Computed values

| Compound | Space group | Case | Method | Total magnetic moment per atom [μ_B/atom] |
|---|---|---|---|---|
| Fe3Pd3Pt2 | Pmmm, #47 | constrained to the Fe3Pd3Ni2 lattice | TPSS | 1.3 |